crystal, space group, system, functional, remark, result
Ga8Au3Y3, C2/m, -, r2SCAN, -, L* (CIELAB colour) 81; redness (a*) -1; CIE 1976 b* coordinate 1; chroma C* 2
SnAg2BeS4, I-4, -, r2SCAN, -, hole effective mass (harmonic mean over directions) 0.639 m0
Mn8Hf3Sc, Cm, -, r2SCAN, -, Mn–Mn nearest-neighbor distance 2.46 angstrom; nearest-neighbour Hf–Mn distance 2.90 angstrom; nearest-neighbour Sc–Mn distance 2.92 angstrom
InZn2Ca4, R-3m, -, r2SCAN, -, compression modulus 27 GPa
Ca3Cu2Sb3, Cmcm, -, r2SCAN, -, interband contribution to ε2 at 3 eV 15; interband contribution to ε2 at 5 eV 7.2
UK2As2Se6, P-1, -, r2SCAN+rVV10, -, energy above hull (E_hull) 51 meV per atom; cohesive energy Ec 3.64 eV/atom; mass density 4.65 g/cm³; ΔEf with SOC -0.896 eV/atom
Fr2US4, I4/mmm, -, r2SCAN+rVV10, -, mean net atomic charge of Fr from Bader analysis 0.83 e; mean net atomic charge of U from Bader analysis 2.16 e; mean net atomic charge of S from Bader analysis -0.95 e
Pd6Ag5Ga, Immm, -, r2SCAN, -, "plasma frequency 5.36 eV; root mean square (RMS) electron velocity on the Fermi surface 8.73 ×10⁵ m/s; figure of merit ρ0λ 15.6 ×10⁻¹⁶ Ω m²; ωp,min 5.18 eV; highest plasma frequency ωp in any direction 5.52 eV; best-axis ρλ 13.9 ×10⁻¹⁶ Ω m²"
silver dithionate, P21/c, -, r2SCAN, -, E_form -0.96 eV/atom
BeCdTe2, Pna21, -, r2SCAN+rVV10 and r2SCAN, signs depend on the cell's orientation, piezoelectric coefficient d15 3.1 pC/N; piezoelectric coefficient d24 2.0 pC/N; piezoelectric coefficient d31 0.5 pC/N; piezoelectric coefficient d32 0.5 pC/N; piezoelectric coefficient d33 -0.3 pC/N
germanium diselenide, Fdd2, "As at the Ge position, Wyckoff site 16b, x = 0.12, y = 0.14, z = -0.02", r2SCAN+rVV10 with HSE06 band edges, -, no. of unpaired e⁻ (charge +1) 0.00; no. of unpaired e⁻ (charge 0) 1; no. of unpaired e⁻ (charge -1) 0.00
AlInS3, R3c, -, DSH, -, calculated E_gap 2.80 eV